[r2SCAN] CaAu2Al [P63/mmc]: stiffness matrix element C11 = 151 GPa, stiffness matrix element C12 = 72.7 GPa, stiffness matrix element C13 = 40.9 GPa, stiffness matrix element C33 = 63.8 GPa, stiffness matrix element C44 = 37.9 GPa
[r2SCAN] Bi3SbO7 [P-1]: stiffness matrix element C24 = 1.6 GPa, stiffness matrix element C25 = -10.4 GPa, stiffness matrix element C26 = -17.0 GPa, stiffness matrix element C34 = 24.8 GPa, stiffness matrix element C35 = 11.1 GPa, stiffness matrix element C36 = -14.0 GPa
[r2SCAN] CaCu2Si [P63/mmc]: stiffness matrix element C11 = 205 GPa, stiffness matrix element C12 = 60.0 GPa, stiffness matrix element C13 = 18.5 GPa, stiffness matrix element C33 = 112 GPa, stiffness matrix element C44 = 21.4 GPa
[r2SCAN] LiYbAs [Pnma]: stiffness matrix element C44 = 50.8 GPa, stiffness matrix element C55 = 35.2 GPa, stiffness matrix element C66 = 52.4 GPa
[r²SCAN+U] Ni2P5O16 [P2/c]: stiffness matrix element C44 = 30.2 GPa, stiffness matrix element C35 = -15.4 GPa
[r2SCAN] Ti2Ta3B6 [Cmmm]: stiffness matrix element C44 = 243 GPa, stiffness matrix element C55 = 278 GPa, stiffness matrix element C66 = 228 GPa
[r²SCAN+rVV10] Cs2NiP2S6 [P21/c]: stiffness matrix element C44 = 10.0 GPa, stiffness matrix element C55 = 6.9 GPa, stiffness matrix element C66 = 10.6 GPa, stiffness matrix element C15 = -4.8 GPa, stiffness matrix element C25 = 0.0 GPa, stiffness matrix element C35 = 0.6 GPa
[r²SCAN+U] Zn2NiSeO6 [C2/c]: stiffness matrix element C44 = 90.4 GPa, stiffness matrix element C55 = 46.1 GPa, stiffness matrix element C66 = 27.8 GPa, stiffness matrix element C15 = 3.7 GPa, stiffness matrix element C25 = 19.7 GPa, stiffness matrix element C35 = -20.2 GPa
[r2SCAN] ZrMnAl5 [P4/mmm]: stiffness matrix element C11 = 192 GPa, stiffness matrix element C12 = 19.4 GPa, stiffness matrix element C13 = 76.9 GPa, stiffness matrix element C33 = 181 GPa, stiffness matrix element C44 = 83.4 GPa, stiffness matrix element C66 = 57.6 GPa
[r2SCAN] B2SO6 [Ibam]: stiffness matrix element C44 = 73.2 GPa, stiffness matrix element C55 = 22.8 GPa, stiffness matrix element C66 = 61.3 GPa
[r2SCAN] Zr6CuGa2 [P-62m]: stiffness matrix element C11 = 185 GPa, stiffness matrix element C12 = 73.8 GPa, stiffness matrix element C13 = 81.6 GPa, stiffness matrix element C33 = 163 GPa, stiffness matrix element C44 = 52.5 GPa
[r2SCAN] CuGeF6 [P21/c]: stiffness matrix element C44 = 23.2 GPa, stiffness matrix element C55 = 41.9 GPa, stiffness matrix element C66 = 29.6 GPa, stiffness matrix element C15 = 1.3 GPa, stiffness matrix element C25 = 11.9 GPa, stiffness matrix element C35 = 21.0 GPa